Calculations on B at the Si position (B_Si) in SiP2O7 (P63/m) (under the most favorable growth conditions for the defect) with r²SCAN with HSE06 band edges (remark: further charges may be stable) yield a formation energy ΔE_f with the Fermi level at the center of the bandgap of 2.59 eV.
With r2SCAN, we obtain for CaPtZn2Ga (Imm2) a stiffness coefficient c44 of 21.6 GPa, a stiffness coefficient c55 of 23.9 GPa and a stiffness coefficient c66 of 26.2 GPa.
With r²SCAN+rVV10 shifted to the HSE06 gap, we obtain for Ac2SnAt2 (R-3m) a calculated offset of the absorption onset above the band gap of 0.12 eV, a direct-transition absorption onset at α = 10 × 10⁴ cm⁻¹ of 0.85 eV, a direct optical absorption coefficient α at λ = 589 nm of 21 per μm and an ideal solar cell efficiency for a 0.5 μm thick absorber with direct absorption only of 21.1 %.
Calculations on mobile electrons in HgAl2Se4 (Fd-3m) with r²SCAN+SOC yield a Seebeck coefficient (1e+18 cm⁻³ doping, 600 K) of -255 μV K⁻¹ and a Seebeck coefficient (1e+19 cm⁻³ doping, 600 K) of -103 μV K⁻¹.
With r²SCAN+rVV10, we obtain for Ba2GeSe4 (Ama2) (at 600 K) a median phonon MFP for thermal transport of 3.7 nm, a median speed of heat-carrying phonons of 1.4 km s⁻¹ and a κ-weighted median phonon relaxation time of 2.2 ps.
With r2SCAN, we obtain for lanarkite (Pb2O(SO4)) a ΔE_hull of 0.0 meV per atom, a cohesive energy of 4.37 eV/atom, a ρ_calc of 6.95 g/cm^3 and a heat of formation with spin-orbit effects included of -1.448 eV/atom. Measurements on it find a density of 6.92 g/cm³ (298 K) and a formation enthalpy of -1182 kJ/mol (298 K).
With r²SCAN+rVV10, we obtain for LaSbO3 (P21/m) an E_form of -2.63 eV/atom.
With r2SCAN, we obtain for Ba3Mg2Au4 (C2/m) a plasma frequency ω_p of 3.17 eV, a v_F,rms of 4.10 ×10⁵ m/s, a ρ_0 × λ of 22.3 ×10⁻¹⁶ Ω m², a minimum plasma frequency of 2.70 eV, a maximum Drude plasma frequency of 3.48 eV and a resistivity–mean free path product along the best axis of 19.3 ×10⁻¹⁶ Ω m².
Calculations on K3Cu3As2 (R-3m) with r2SCAN yield a Fröhlich polaron coupling constant for holes of 1.87, a hole polaron binding energy of 30 meV, a h⁺ polaron eff. mass of 1.6 m_0 and a mean longitudinal optical phonon energy of 16 meV.
Calculations on the 121Sb Mössbauer spectrum of Y5SbS5 (C2/m) with r²SCAN+rVV10 yield a Sb isomer shift relative to InSb of 1.56 mm/s, an e²qQ for Sb of -0.69 mm/s, a zz component of the Sb electric-field-gradient tensor in its principal axis system of 1.58 ×10²¹ V/m² and an EFG asymmetry parameter η at the Sb site of 0.37.
With r²SCAN+rVV10, we obtain for trigonal GeSb4Te7 a net magnetization of 0.00 μB/atom.
With r2SCAN, we obtain for SrMg2Zn (Cmcm) a Sr 4d PDOS at E_F (states/eV/Sr atom) of 0.84 and a Zn 3d PDOS at E_F (states/eV/Zn atom) of 0.004.
With r2SCAN, we obtain for the 2p core orbital of zinc in Ag2ZnSiO4 (Pc) (reference: zinc, in space group 194) a binding energy with respect to the top of the valence band of 1020.12 eV, a core-level shift (CLS) of -1.68 eV, an initial-state CLS of -3.86 eV and a core-level shift due to final-state effects of 2.18 eV.
With vdW-DF-cx, we obtain for SrPb2O2I2 (C2/m) (remark: doubtful) a hole effective mass (harmonic mean over directions) of 1.305 m_0.
Calculations on Ba2Pd4Ge3Sb (P-4m2) with r2SCAN yield an imaginary part of the interband dielectric function at 3 eV of 6.8 and an imaginary part of the interband dielectric function at 5 eV of 8.4.
With r²SCAN+rVV10, we obtain for the (0 1 3) facet of Cr2Se2IBr (Pmm2) a γ_surf of 0.30 J m⁻².